DFT results

PbMg(BO₃)₂ in R3̄, F_O defect by the study of a defect in HSE06 (on r2SCAN's structures) → acceptor transition level of the defect above the valence band maximum (HSE06) 2.83 eV, deepest defect energy level above the VBM or below the CBM, whichever is closer (DFT-HSE06) 0.93 eV, dopant donor level below the CBM (HSE06) 0.93 eV
Zr₂SnO₅ in C2/c, N_O defect by the study of a defect in HSE06 (with r2SCAN+rVV10's lattice and size correction) → acceptor transition level of the defect above the valence band maximum (HSE06) 0.43 eV, deepest defect energy level above the VBM or below the CBM, whichever is closer (DFT-HSE06) 0.43 eV